Calculated properties

We ran r2SCAN meta-GGA on orthorhombic NiZr<sub>2</sub>As in Amm2 and found that its interband ε2 (0.5 eV) is 34, its interband ε2 (0.75 eV) is 44, its interband ε2 (1 eV) is 29, its interband ε2 (1.25 eV) is 20, its interband ε2 (1.5 eV) is 20 and its interband ε2 (2 eV) is 23. When rhombohedral AlAu<sub>6</sub>Sr<sub>2</sub>Si in R-3m is calculated with r2SCAN meta-GGA, the interband ε2 (3 eV) is 8.1 and the interband ε2 (5 eV) is 4.2.